{"formula": "Cu2NiMnO6", "sg": "R3", "xc": "r2SCAN+U", "formation enthalpy [eV atom⁻¹]": -1.14}
{"formula": "Sc2TcPd", "sg": "P4/mmm, tetragonal", "xc": "r²SCAN", "V/N [A^3/atom]": 17.3}
{"formula": "VCoP", "sg": "Pnma", "xc": "PBE", "shear modulus of elasticity [GPa]": 122, "tensile modulus [GPa]": 311}
{"formula": "Mg5ZnAl4N8", "sg": "P1, triclinic", "xc": "r²SCAN", "effective mass of electrons [mₑ]": 0.29}
{"formula": "InSb3Se2Te4", "sg": "Pm, monoclinic", "case": "atomically thin sheet, 1L", "xc": "PBE+D3(BJ)", "cleavage energy [J m-2]": 0.48}
{"formula": "InI (indium(I) iodide)", "sg": "Fm-3m, cubic", "xc": "HSE06", "calculated lowest direct bandgap [eV]": 1.53}
{"formula": "CeThO4 (1 0 0) surface", "sg": "P4/mmm, tetragonal", "xc": "r2SCAN+rVV10", "specific surface energy [J m-2]": 1.38}
{"formula": "BiTaO4 (bismuth tantalate)", "sg": "C2/c, monoclinic", "xc": "r²SCAN", "effective mass of electrons [mₑ]": 1.45}